First-principles data

Task: estimate the r²SCAN+rVV10 result for CaInSnBi (Pmmm).
Answer: cell volume 110.1 Å³, number of atoms in the cell 4 and volume per atom 27.53 Å³

Task: estimate the r²SCAN+D4 result for (As2I4)(NH3) (P1).
Answer: unit cell volume 278.5 Å³ and number of formula units Z 1

Task: estimate the DFT-r2SCAN result for Sr3CaSe8 (P2).
Answer: unit cell volume 342.3 Å³, number of formula units Z 1 and volume per atom 28.53 Å³

Q: What does DFT-PBEsol give for Ni3Ag3Sn2 (Pm)?
A: The cell volume V (Z = 1) is 134.5 Å³.

Task: estimate the r²SCAN+D3(BJ)-ATM result for CaNbBi2O8 (Cmmm).
Answer: volume of the conventional unit cell 330.2 Å³ and number of formula units Z 2

Task: estimate the DFT-r2SCAN result for K2CrOsO6 (Fm-3m).
Answer: unit cell volume 458.0 Å³, number of atoms in the cell 40 and volume per atom 11.45 Å³

Task: estimate the r²SCAN+D4 result for InN.
Answer: conventional cell volume 62.05 Å³ and number of formula units Z 2

Task: estimate the DFT-r2SCAN result for Dy2Ga2As (P63/mmc).
Answer: unit cell volume (Z = 2) 221.0 Å³